Al2OSc6 [Fm-3m, cubic]; MACE-MPA-0 (machine-learned potential); unit cell volume: 694.5 Å³; number of atoms in the cell: 36
Ti6Cr6Ge3SiSb2 [P21/m]; DFT-r2SCAN; unit cell volume (36 atoms): 580.7 Å³; volume per atom: 16.13 Å³
Al10MoTi2W3 [P4mm, tetragonal]; PET-MAD-S 1.6 (machine-learned potential); unit-cell volume: 243.7 Å³; number of formula units Z: 1
AgGaY2 [P4/mmm, tetragonal]; LAK; cell volume (Z = 1): 98.28 Å³